{"formula": "Ag₂Au₈In", "sg": "C2/m", "xc": "r2SCAN meta-GGA", "remark": "metallic, and in good metals electrons carry most of the heat", "electronic thermal conductivity from the Wiedemann–Franz law at room temperature [W m-1 K-1]": 96, "ratio of bulk to shear moduli (K/G)": 5.62, "P-wave velocity VP [km s⁻¹]": 3.14, "vt [km s⁻¹]": 1.19, "average acoustic velocity [km s⁻¹]": 1.35, "characteristic Debye temperature Θ [K]": 152, "lower limit of lattice thermal conductivity [W m-1 K-1]": 0.44}
{"formula": "Ta₅FeRu₄", "sg": "P4/mmm", "xc": "r2SCAN meta-GGA", "imaginary part of the interband dielectric function at 0.5 eV": 73, "imaginary part of the interband dielectric function at 0.75 eV": 60, "imaginary part of the interband dielectric function at 1 eV": 38, "imaginary part of the interband dielectric function at 1.25 eV": 31, "imaginary part of the interband dielectric function at 1.5 eV": 26, "imaginary part of the interband dielectric function at 2 eV": 22}
{"formula": "P63/mmc Hf3Al3C5(0001) on P-6m2 GaSe(0001), fit 2", "xc": "r²SCAN+rVV10", "remark": "this method failed a lab check: work of separation", "work of separation per unit area [J/m^2]": 1.02}
{"formula": "glassy SiCaOxNy (Si:Ca = 63:37, O:N = 52:48)", "xc": "r²SCAN+rVV10", "remark": "a learned potential made the glass", "harmonic specific heat at 100 K [J/(g K)]": 0.251, "harmonic specific heat at 150 K [J/(g K)]": 0.401, "harmonic specific heat at 200 K [J/(g K)]": 0.525, "harmonic specific heat at 250 K [J/(g K)]": 0.626, "harmonic specific heat at room temperature [J/(g K)]": 0.708, "harmonic specific heat at 400 K [J/(g K)]": 0.827}
{"formula": "Cu₅Zn₂Al", "sg": "I4/mmm", "xc": "r2SCAN meta-GGA", "minimum copper–aluminum bond distance d_min [Å]": 2.55, "distance between nearest copper atoms [Å]": 2.55, "minimum copper–zinc bond distance d_min [Å]": 2.56}
{"formula": "CoNiPt₆", "sg": "P4/mmm", "xc": "r2SCAN meta-GGA", "net magnetization [Bohr magnetons per atom]": 0.58}
{"formula": "La₄RuPt₂", "sg": "Pbam", "xc": "r2SCAN meta-GGA", "La 5d electron count per atom (filled states)": 2.1, "barycentre of the filled part of the La 5d band referenced to the Fermi energy [eV]": -2.22, "La 4f electron count per atom (filled states)": 0.2, "barycentre of the filled part of the La 4f band referenced to the Fermi energy [eV]": -2.21, "Ru 4d electron count per atom (filled states)": 7.4, "barycentre of the filled part of the Ru 4d band referenced to the Fermi energy [eV]": -1.99}
{"formula": "cubic Laves phase HfV₂", "xc": "optB86b-vdW", "net magnetization [Bohr magnetons per atom]": 0.00}
{"formula": "Ga2GeTe4", "sg": "P21", "xc": "r²SCAN+rVV10", "net magnetization [Bohr magnetons per atom]": 0.00}
{"formula": "Bi₅O₇(NO₃)", "sg": "P2₁/c", "xc": "r²SCAN shifted to the HSE06 gap", "static refractive index n(0)": 2.11, "optical permittivity ε_opt": 4.43, "n(589 nm)": 2.17, "birefringence Δn at long wavelengths": 0.054, "optical birefringence at 589 nm": 0.062, "Abbe number Vd": 22}
{"formula": "Co₂Si(100)/CaGe₂O₅(101̄) interface", "xc": "r²SCAN+rVV10", "remark": "this method failed a lab check: work of separation", "work of separation per unit area [J/m^2]": 2.29}
{"formula": "Mn₃Se₄", "sg": "Fd3̄m", "case": "fixed Ni₃Se₄ cell", "xc": "optB86b-vdW", "net magnetization [Bohr magnetons per atom]": 1.15}